orthorhombic ZnInGa2As3Te (space group Cmc21, No. 36) by r²SCAN+rVV10 -> magnetic moment 0.00 μB per formula unit
trigonal NaY2CuSn2 (space group P3m1, No. 156) by GGA-PBEsol -> total spin moment 0.00 μB/formula unit
tetragonal Hf4CoZn (space group P4/mmm, No. 123) by GGA-PBEsol -> net magnetic moment per formula unit 0.25 μB
rhombohedral Zr5As2Te4 (space group R-3m, No. 166) by r²SCAN -> net moment per formula unit 0.00 μB